Computed values

When the 121Sb Mössbauer spectrum of LaAgSb2 [P4/nmm] is calculated with r2SCAN+rVV10, the average isomer shift relative to InSb is -0.06 mm/s.